DFT results

crystal; symmetry; system; method; remark; result
MgZrSiO5; Cc; -; PBEsol; -; "G_VRH 59.03 GPa; E_Hill 150.4 GPa; Poisson's ratio (Voigt–Reuss–Hill average) 0.274; longitudinal wave speed c_L in a polycrystal 7.082 km s⁻¹; polycrystalline shear wave velocity 3.950 km s⁻¹"
K3Ni2AsO6; C2/m; -; HSE06; -; calculated smallest valence-to-conduction band separation at the same k-point 4.29 eV
orthorhombic AgBi2InS5; Cmc2_1, No. 36; S vacancy, site 4a: 0 0.43 0.93; DD-RSH-CAM; -; "(2+/0) thermodynamic transition level above the valence band edge 0.96 eV; (2+/0) thermodynamic transition level below the conduction band edge 1.08 eV; (0/2-) thermodynamic transition level above the valence band edge 1.60 eV; (0/2-) thermodynamic transition level below the conduction band edge 0.44 eV"
Au(001)/La-terminated La2SiO5(010) stack; -; -; r²SCAN+rVV10 with HSE06 band edges; -; electron barrier height 3.23 eV
orthorhombic KTl2VCl5; Immm, No. 71; -; r²SCAN+U+rVV10; -; unsigned on-site spin magnetic moment (V, w/ SOC) 2.42 Bohr magnetons
CH3NH3InI3; Pm; -; r²SCAN+rVV10; -; "V_zz at the N nucleus 1.09 ×10²¹ V/m²; η of the EFG at N 0.48; magnitude of the N quadrupole coupling constant 0.539 MHz; highest NQR transition frequency for N 0.469 MHz; V_zz at the In nucleus 2.57 ×10²¹ V/m²; η of the EFG at In 0.00"
YAgO2; P63/mmc; -; r2SCAN; -; "high-frequency edge of the phonon DOS 650 cm-1; average phonon frequency ⟨ω⟩ 279 cm-1; Debye temperature from the mean phonon frequency 534 K; width of the largest phonon bandgap 20 cm-1; vibrational zero-point energy 51.8 meV per atom; isochoric specific heat capacity (298 K) 0.363 J/(g K)"
cubic LiThPtIn; F-43m, No. 216; -; HSE06; -; "calculated smallest valence-to-conduction band separation at the same k-point 1.02 eV; bandgap calculated with spin–orbit coupling (SOC) 0.64 eV"
monoclinic ordered GeSe0.5S0.5; P2_1/m, No. 11; H interstitial; r²SCAN+rVV10 with HSE06 band edges; -; "(+/-) thermodynamic transition level above the valence band edge 0.74 eV; (+/-) thermodynamic transition level below the conduction band edge 0.80 eV"
hexagonal SrPt3In2; P6/mmm, No. 191; -; SCAN; -; calculated band gap 0.00 eV
triclinic RbSb2Po4; P-1, No. 2; Po vacancy, Wyckoff position 2i (0.38, 0.62, 0.1), at the chemical potential limit that most favours the defect; r²SCAN+rVV10 with HSE06 band edges; "further charges may be stable; From another starting structure this defect rearranged the whole cell, so a lower form exists, its energies are upper limits, and its levels may be wrong"; defect formation energy E^f for a mid-gap Fermi level 0.68 eV
ZrCuSiAs-type LaZnAsO; P4/nmm, No. 129; holes; HSE06 with spin–orbit coupling; -; "Seebeck coefficient (1e+18 cm⁻³ doping, 600 K) 590 uV/K; Seebeck coefficient (1e+19 cm⁻³ doping, 600 K) 394 uV/K; Seebeck coefficient (1e+20 cm⁻³ doping, 600 K) 217 uV/K; Seebeck coefficient (1e+21 cm⁻³ doping, 600 K) 78 uV/K"
Ca2MgIr2; Immm; -; r2SCAN; -; "CIE L* 75; CIELAB a* 1; yellowness (b*) 5; CIELAB chroma C* 5"
monoclinic RbNa2Mn3(P2O7)2Cl; C2/c, No. 15; -; r²SCAN+U; -; "shortest P–O distance 1.51 Å; shortest Mn–O distance 2.03 Å; shortest Na–O distance 2.33 Å; shortest Mn–Cl distance 2.56 Å; shortest Rb–O distance 3.13 Å"
ZrIr2As2; I4/mmm; -; r2SCAN; -; electronic DOS in a window of about ±0.2 eV centered on the Fermi energy 0.403 states/eV per atom
orthorhombic MnFe3P2; Pmc2_1, No. 26; -; r2SCAN; -; "V_zz at the Mn nucleus 1.67 ×10²¹ V/m²; η of the EFG at Mn 0.92; magnitude of the Mn quadrupole coupling constant 13.4 MHz; highest NQR transition frequency for Mn 3.58 MHz"
monoclinic Zr3Pt2Si4; C2/m, No. 12; -0.75% isotropic strain within the (010) plane; revTPSS; -; mean atomic volume 16.3 Å3/atom
trigonal TlAl(SO4)2; P-3m1, No. 164; -; r²SCAN shifted to the HSE06 gap with spin–orbit coupling; -; "refractive index at 589 nm (E ⊥ c) 1.65; index of refraction for c-polarized light (589 nm) 1.66"
Nd2SiO4Se; Pbcm; at 300 K; r2SCAN; -; "phonon frequency at which cumulative κ_lat reaches 50% of the total 53 cm-1; phonon frequency at which cumulative κ_lat reaches 90% of the total 250 cm-1"
CaZn2In; Pmma; (101) surface, ending in half a plane of Zn over Ca; r2SCAN; -; surface energy per unit area 0.94 J m⁻²
monoclinic Pb2Sn2Se2STe; Cm, No. 8; +2% isotropic strain within the (001) plane; PET-OMat-S (machine-learned potential); -; mean atomic volume 30.2 Å3/atom
tetragonal LaLuV2O8; I-4m2, No. 119; -0.5% isotropic strain within the (001) plane; rMS-RPBEl; -; "energy difference ΔE with respect to the unstrained lattice 0.642 meV per atom; mean in-plane stress (negative in compression) -0.993 GPa"
tetragonal SrLaAu2; P4/mmm, No. 123; -; r2SCAN; -; "visible light transmission (VLT) through a 10 nm film 54 %; bandwidth of hyperbolic dispersion 0.00 eV; average interband ε₂ between 800 and 2500 nm 17"
Ga(SO4)F; C2/c; (11-1) surface, ending in O over S, O and 2 O, from the bulk band edges; r2SCAN; -; valence band maximum below the vacuum level 10.56 eV